First-principles data

Formula & Symmetry & Functional & Result \\
\hline
InAg₄Y₃S₈ & R3̄m & r2SCAN+rVV10 & u_rms of Ag along c at 298 K 0.182 angstrom; rms thermal displacement of Ag atoms normal to the c axis at 298 K 0.181 angstrom; u_rms of Y along c at 298 K 0.138 angstrom; rms thermal displacement of Y atoms normal to the c axis at 298 K 0.098 angstrom; u_rms of In along c at 298 K 0.116 angstrom; rms thermal displacement of In atoms normal to the c axis at 298 K 0.107 angstrom \\
BiCaSbO₆ & P3̄1c & r2SCAN & u_rms of Ca along c at 298 K 0.079 angstrom; rms thermal displacement of Ca atoms normal to the c axis at 298 K 0.088 angstrom; u_rms of Bi along c at 298 K 0.084 angstrom; rms thermal displacement of Bi atoms normal to the c axis at 298 K 0.061 angstrom; u_rms of Sb along c at 298 K 0.079 angstrom; rms thermal displacement of Sb atoms normal to the c axis at 298 K 0.061 angstrom \\
CaNiGe2O6 & C2/c & r2SCAN+U & RMS atomic displacement (Ge, a axis, 298 K) 0.062 angstrom; rms vibrational amplitude of Ge in the b direction at 298 K 0.069 angstrom; u_rms of Ge along c at 298 K 0.067 angstrom; RMS atomic displacement (O, a axis, 298 K) 0.082 angstrom; rms vibrational amplitude of O in the b direction at 298 K 0.088 angstrom; u_rms of O along c at 298 K 0.083 angstrom \\
Ni₄Fe₅ & I4/mmm & r2SCAN & u_rms of Fe along c at 298 K 0.069 angstrom; rms thermal displacement of Fe atoms normal to the c axis at 298 K 0.072 angstrom; u_rms of Ni along c at 298 K 0.073 angstrom; rms thermal displacement of Ni atoms normal to the c axis at 298 K 0.074 angstrom \\
Cr₂AlInO₆ & R3 & r2SCAN+U & u_rms of In along c at 298 K 0.063 angstrom; rms thermal displacement of In atoms normal to the c axis at 298 K 0.057 angstrom; u_rms of Al along c at 298 K 0.060 angstrom; rms thermal displacement of Al atoms normal to the c axis at 298 K 0.057 angstrom; u_rms of Cr along c at 298 K 0.054 angstrom; rms thermal displacement of Cr atoms normal to the c axis at 298 K 0.052 angstrom \\
MnK₂Se₂ & Ibam & r2SCAN+rVV10 & RMS atomic displacement (K, a axis, 298 K) 0.163 angstrom; rms vibrational amplitude of K in the b direction at 298 K 0.156 angstrom; u_rms of K along c at 298 K 0.147 angstrom; RMS atomic displacement (Mn, a axis, 298 K) 0.127 angstrom; rms vibrational amplitude of Mn in the b direction at 298 K 0.132 angstrom; u_rms of Mn along c at 298 K 0.116 angstrom \\
Al₄P₆S₁₈ & C2 & r2SCAN+rVV10 & RMS atomic displacement (Al, a axis, 298 K) 0.092 angstrom; rms vibrational amplitude of Al in the b direction at 298 K 0.094 angstrom; u_rms of Al along c at 298 K 0.119 angstrom; RMS atomic displacement (P, a axis, 298 K) 0.082 angstrom; rms vibrational amplitude of P in the b direction at 298 K 0.084 angstrom; u_rms of P along c at 298 K 0.105 angstrom \\
Ba₆Te₃SeS₂ & C2/m & r2SCAN+rVV10 & RMS atomic displacement (Ba, a axis, 298 K) 0.109 angstrom; rms vibrational amplitude of Ba in the b direction at 298 K 0.110 angstrom; u_rms of Ba along c at 298 K 0.109 angstrom; RMS atomic displacement (Te, a axis, 298 K) 0.111 angstrom; rms vibrational amplitude of Te in the b direction at 298 K 0.112 angstrom; u_rms of Te along c at 298 K 0.108 angstrom \\